Computed values

At the DFT (r2SCAN) level, tetragonal Sc2NiRu (P4/mmm) (remark: metallic, and in good metals electrons carry most of the heat) shows an electronic part of the thermal conductivity at 300 K derived from the electrical resistivity via the W–F law of 110 W/mK, a B/G of 2.10, a longitudinal sound velocity of 5.86 km/s, a sound velocity vT (shear mode) of 3.16 km/s, an average elastic wave velocity vm of 3.53 km/s, a Debye temperature (ΘD) of 418 K and a minimum phonon thermal conductivity of 1.1 W/mK.
At the DFT (r2SCAN) level, Mo2GeB (P63/mmc) (remark: metallic, and in good metals electrons carry most of the heat) shows an electronic part of the thermal conductivity at 300 K derived from the electrical resistivity via the W–F law of 24 W/mK, a B/G of 2.07, a longitudinal sound velocity of 6.58 km/s, a sound velocity vT (shear mode) of 3.56 km/s, an average elastic wave velocity vm of 3.98 km/s, a Debye temperature (ΘD) of 497 K and a minimum phonon thermal conductivity of 1.3 W/mK.
At the DFT (r2SCAN) level, monoclinic Hf5ZrN5 (C2/m) (remark: metallic, and in good metals electrons carry most of the heat) shows an electronic part of the thermal conductivity at 300 K derived from the electrical resistivity via the W–F law of 20 W/mK, a B/G of 1.74, a longitudinal sound velocity of 5.89 km/s, a sound velocity vT (shear mode) of 3.36 km/s, an average elastic wave velocity vm of 3.73 km/s, a Debye temperature (ΘD) of 477 K and a minimum phonon thermal conductivity of 1.3 W/mK.
At the DFT (r2SCAN) level, tetragonal Y2Sc2Sn2N (I4/mmm) (remark: metallic, and in good metals electrons carry most of the heat) shows an electronic part of the thermal conductivity at 300 K derived from the electrical resistivity via the W–F law of 7.6 W/mK, a B/G of 1.59, a longitudinal sound velocity of 5.36 km/s, a sound velocity vT (shear mode) of 3.13 km/s, an average elastic wave velocity vm of 3.47 km/s, a Debye temperature (ΘD) of 367 K and a minimum phonon thermal conductivity of 0.82 W/mK.
At the DFT (r2SCAN) level, hexagonal Pt2Sn3 (P63/mmc) (temp. 300 K) (remark: metallic, and in good metals electrons carry most of the heat; the lattice part leaves out scattering by electrons, so may be too high) shows an electronic part of the thermal conductivity at 300 K derived from the electrical resistivity via the W–F law of 49 W/mK, a lattice thermal conductivity (kL) of 1.5 W/mK, a monoisotopic lattice thermal conductivity of 1.5 W/mK, a lattice thermal conductivity including grain-boundary scattering (100 nm grains) of 1.2 W/mK, a thermal diffusivity of the lattice of 0.79 mm²/s, an isochoric heat capacity per unit volume of 1.86 MJ/(m³ K) and a heat-capacity-weighted anharmonic linewidth (% of frequency) of 3.5.
According to DFT (r2SCAN), CoGaGe (P4/nmm) (remark: metallic, and in good metals electrons carry most of the heat) has a κe at 300 K (Wiedemann–Franz, PBEsol) of 32 W/mK, a B/G of 1.63, a longitudinal sound velocity of 5.54 km/s, a sound velocity vT (shear mode) of 3.22 km/s, an average elastic wave velocity vm of 3.57 km/s, a Debye temperature (ΘD) of 439 K and a minimum phonon thermal conductivity of 1.1 W/mK.
According to DFT (r2SCAN), tetragonal CaIn (I4/mmm) (remark: metallic, and in good metals electrons carry most of the heat) has an electronic part of the thermal conductivity at 300 K derived from the electrical resistivity via the W–F law of 29 W/mK, a B/G of 1.59, a longitudinal sound velocity of 3.91 km/s, a sound velocity vT (shear mode) of 2.29 km/s, an average elastic wave velocity vm of 2.54 km/s, a Debye temperature (ΘD) of 248 K and a minimum phonon thermal conductivity of 0.51 W/mK.
At the DFT (r2SCAN) level, tetragonal Sc2CoAl4Ge2 (I4/mmm) (remark: metallic, and in good metals electrons carry most of the heat) shows an electronic part of the thermal conductivity at 300 K derived from the electrical resistivity via the W–F law of 32 W/mK, a B/G of 1.50, a longitudinal sound velocity of 6.71 km/s, a sound velocity vT (shear mode) of 3.98 km/s, an average elastic wave velocity vm of 4.41 km/s, a Debye temperature (ΘD) of 513 K and a minimum phonon thermal conductivity of 1.2 W/mK.
At the DFT (r2SCAN) level, trigonal HfTa3C2As2 (P3m1) (remark: metallic, and in good metals electrons carry most of the heat) shows an electronic part of the thermal conductivity at 300 K derived from the electrical resistivity via the W–F law of 35 W/mK, a B/G of 1.57, a longitudinal sound velocity of 5.63 km/s, a sound velocity vT (shear mode) of 3.30 km/s, an average elastic wave velocity vm of 3.66 km/s, a Debye temperature (ΘD) of 447 K and a minimum phonon thermal conductivity of 1.1 W/mK.
At the DFT (r2SCAN) level, rhombohedral Y4Mg3In (R-3m) (remark: metallic, and in good metals electrons carry most of the heat) shows an electronic part of the thermal conductivity at 300 K derived from the electrical resistivity via the W–F law of 15 W/mK, a B/G of 1.61, a longitudinal sound velocity of 4.66 km/s, a sound velocity vT (shear mode) of 2.72 km/s, an average elastic wave velocity vm of 3.01 km/s, a Debye temperature (ΘD) of 298 K and a minimum phonon thermal conductivity of 0.62 W/mK.
According to DFT (r2SCAN), NbAu2 (P6/mmm) (at 300 K) (remark: These force constants put the top of the spectrum at 198 cm⁻¹, where frozen waves give 189, so the fit is doubtful; metallic, and in good metals electrons carry most of the heat; the lattice part leaves out scattering by electrons, so may be too high) has a κe at 300 K (Wiedemann–Franz, PBEsol+SOC) of 53 W/mK, a lattice thermal conductivity (kL) of 12 W/mK, a monoisotopic lattice thermal conductivity of 12 W/mK, a lattice thermal conductivity including grain-boundary scattering (100 nm grains) of 9.0 W/mK, a thermal diffusivity of the lattice of 5.0 mm²/s, an isochoric heat capacity per unit volume of 2.32 MJ/(m³ K) and a heat-capacity-weighted anharmonic linewidth (% of frequency) of 1.2.
According to DFT (r2SCAN), hexagonal CaGa2 (P63/mmc) (remark: metallic, and in good metals electrons carry most of the heat) has an electronic part of the thermal conductivity at 300 K derived from the electrical resistivity via the W–F law of 23 W/mK, a B/G of 1.15, a longitudinal sound velocity of 5.03 km/s, a sound velocity vT (shear mode) of 3.19 km/s, an average elastic wave velocity vm of 3.51 km/s, a Debye temperature (ΘD) of 379 K and a minimum phonon thermal conductivity of 0.83 W/mK.